First-principles data

At the r2SCAN with HSE06 band edges level, Ge(110) with a V3Si overlayer shows an electron injection barrier of 0.561 eV and a hole injection barrier of 0.0915 eV. At the HSE06 hybrid DFT level, monoclinic RbYbP4O12 in P2_1/c shows a calculated electronic band gap of 5.02 eV. According to DFT-LDA, monoclinic Y2SnTe4 in C2/m has a formation energy per atom of -1.07 eV per atom. At the r2SCAN + SOC level, rhombohedral Li4CuAt5 in R3m shows a r2SCAN band gap with spin-orbit coupling of 1.13 eV. At the HSE06 hybrid DFT level, rhombohedral KTl2SbBr6 in R3 shows a calculated electronic band gap of 3.50 eV. At the PET-OMat-S (machine-learned potential) level, orthorhombic WRuSiGe3 in Amm2 shows a formation energy per atom of 0.02 eV per atom. At the r2SCAN + SOC level, hole carriers in monoclinic Zn2Si2SbAs3 in C2 (remark: The undoped crystal's own electrons and holes change the coefficient by 10 μV/K or more up to 10¹⁸ per cm³ at 900 K, and the second set's often at heavier doping and lower temperature too. Those values hang on the gap, and on giving electrons and holes the same relaxation time. r2SCAN usually makes a gap too narrow. HSE06 gives these bands a gap of 1.29 eV) shows a peak thermoelectric power factor per relaxation time at room temperature of 8.0 ×10¹⁰ W/(m K² s), a peak thermoelectric power factor per relaxation time at 600 K of 31 ×10¹⁰ W/(m K² s) and a peak thermoelectric power factor per relaxation time at 900 K of 60 ×10¹⁰ W/(m K² s). According to r2SCAN+rVV10, K(110) deposited on TiAl-terminated Ti3AlC(001) has a work of interfacial separation per unit area of 0.75 J/m2, a work of adhesion W_ad (at most 2γ_metal) of 0.26 J/m2, a Young–Dupré contact angle of 0 degrees and a vertical distance across the interface of 3.22 angstrom. According to r2SCAN meta-GGA, hexagonal YZrRu in P-62m has an ε′(633 nm) of 7.0 and an ε_2 at 633 nm of 24. According to r2SCAN+rVV10, monoclinic SiAsS3 in C2/m has an average Bader volume of Si of 6.1 Å3, an average Bader volume of As of 18.2 Å3 and an average Bader volume of S of 29.1 Å3. At the r2SCAN shifted to the HSE06 gap level, tetragonal Cd3BeS4 in I-42m shows a calculated absorption edge offset above E_g of 0.04 eV, a threshold energy for direct absorption of 10 per micrometer of 3.87 eV, an α_dir(589 nm) of 0.00 per μm and a photovoltaic efficiency limit of a 0.5 μm film from direct optical transitions of 7.9 %. At the HSE06 hybrid DFT level, a chlorine vacancy in triclinic C3H4BN2Cl3 in P-1 (2i position, fractional coordinates 0.26, 0.25, 0.94) shows an E(-/+) - E_VBM of 2.90 eV and an E_CBM - E(-/+) of 2.79 eV. At the optPBE-vdW level, rhombohedral FeNi2Au in R-3m shows a mean atomic volume of 13.4 Å3/atom. At the r2SCAN meta-GGA level, the tetragonal NdBi2O4Cl (102) surface in P4/mmm (terminated by O over O and Bi, from the bulk band edges) (remark: 4f levels left out) shows a VBM depth below vacuum of 6.02 eV. At the r2SCAN meta-GGA level, Sc2Zr in C2/m shows an electric field gradient V_zz at Zr of 5.34 ×10²¹ V/m², a (V_xx − V_yy)/V_zz at the Zr site of 0.60, an abs(C_Q) for Zr of 22.7 MHz and a frequency of the uppermost Zr NQR line of 6.43 MHz. According to r2SCAN meta-GGA, Fe3Rh4Sn in P4/mmm has a NN Fe–Rh separation of 2.60 angstrom and a NN Rh–Sn separation of 2.70 angstrom. At the r2SCAN meta-GGA level, Na2LiCeF8 in P2/m shows a formation energy per atom of -3.17 eV per atom. According to HSEsol, hexagonal MgY2N in P6_3/mmc has a DOS within ~0.4 eV of E_F of 0.726 states/eV per atom. According to r2SCAN shifted to the HSE06 gap, rhombohedral In6MoO12 in R-3 has a long-wavelength index of refraction of 2.21, a high-frequency dielectric constant of 4.87, a real refractive index (589 nm) of 2.31, a long-wavelength Δn of 0.063, a birefringence Δn at 589 nm of 0.076 and a V-number of 14. At the HSE06 hybrid DFT level, a substitutional magnesium atom in diamond (carbon) (remark: shallow levels aren't counted) shows a maximum stable defect charge q of 1 e and a min. stable charge state of -2 e. At the r2SCAN meta-GGA level, cubic Ni2NbIn in Fm-3m shows a shear modulus of 58 GPa and a modulus of elasticity in tension of 157 GPa. At the r2SCAN meta-GGA level, CdZn4Se4S in Imm2 (remark: signs depend on the cell's orientation) shows an electro-optic coefficient r42 of -2.68 pm/V, an electro-optic coefficient r51 of 2.67 pm/V, an electro-optic coefficient r13 of 2.61 pm/V, an electro-optic coefficient r23 of -2.60 pm/V and an electro-optic coefficient r33 of -0.01 pm/V. At the r2SCAN+rVV10 level, beta-tellurium(I) iodide in C2/m (for T = 600 K) shows a 50% quantile of the κ_L-weighted phonon frequency distribution of 31 cm-1 and a 90% quantile of the κ_L-weighted phonon frequency distribution of 127 cm-1. At the HSE06 hybrid DFT level, the (10-10) surface of Na3Ca3InP4 in P63mc (ending in Ca over 2 Na, from the bulk band edges) shows a conduction band minimum below the vacuum level of 1.10 eV. According to r2SCAN+U, krausite (KFe(SO4)2·H2O) has a total magnetic moment per atom of 0.00 μ_B/atom. At the r2SCAN meta-GGA level, Sc4TlPbB6 in P3m1 shows a volumetric mass density of 6.62 g/cm^3, a cohesion energy of 5.53 eV per atom and a total DOS at the Fermi energy of 0.404 per eV per atom. At the r2SCAN+U level, FeBO3 in P63/mmc shows an average Bader volume of Fe of 7.8 Å3, an average Bader volume of B of 1.6 Å3 and an average Bader volume of O of 15.7 Å3. At the r2SCAN meta-GGA level, the rhombohedral Nb3N2 (01-12) surface in R-3c shows a surface energy σ of 2.38 J/m2. According to SCAN+rVV10, tetragonal YCuNiGe2 in I-4m2 has a DOS within ~0.2 eV of E_F of 0.352 states/eV per atom. At the DFT-LDA level, trigonal GePb2Te3 in P-3m1 shows a lowest optical phonon frequency at Γ (imaginary shown as negative) of -34.87 cm-1. At the DFT (PBEsol) level, monoclinic Ca2LaNbO6 in C2/m shows a lowest optical phonon frequency at Γ (imaginary shown as negative) of -55.42 cm-1, a direction-averaged optical dielectric constant of 4.750 and a long-wavelength index of refraction (isotropic average) of 2.179. At the HSE06 hybrid DFT level, monoclinic CsAgLaBr5 in C2/c shows a calculated smallest direct gap of 4.30 eV and a calculated electronic band gap E_g with SOC included of 4.22 eV.